DFT results

Within r²SCAN, orthorhombic ZnHg2Te3 (Immm, #71) is found to have a conventional cell volume of 321.0 Å³, a number of formula units Z of 2 and a volume per atom of 26.75 Å³.
orthorhombic ZrHf4N5 (Immm, #71) was studied in PBEsol, where its unit cell volume equals 228.3 Å³, its number of formula units Z equals 2 and its volume per atom equals 11.42 Å³.
monoclinic Ir2RhTe6 (C2/m, #12) was studied in r²SCAN, where its volume of the conventional unit cell (Z = 2) equals 436.4 Å³.
hexagonal Hf2SiN (P63/mmc, #194) was studied in MS2, where its unit cell volume (8 atoms) equals 115.8 Å³ and its volume per atom equals 14.48 Å³.
Within EAM (force field), monoclinic MoTi2 (C2/m, #12) (remark: doubtful) is found to have a volume of the conventional unit cell of 100.8 Å³ and a number of formula units Z of 2.
triclinic TlCd5O7H6F5 (P1, #1) was studied in r2SCAN+rVV10, where its conventional cell volume (24 atoms) equals 271.0 Å³ and its volume per atom equals 11.29 Å³.
Within AM05, KGaSe2 (C2/c) is found to have a cell volume V (16 atoms) of 495.4 Å³.
Within MACE-MPA-0 (machine-learned potential), monoclinic Ga2GeSiO7 (Cm, #8) is found to have a cell volume V of 250.2 Å³ and a number of atoms in the cell of 22.